lead cadmium sulfide PbCd2S3 (P3m1, no. 156) by MS0 -> volume per atom 28.6 Å^3/atom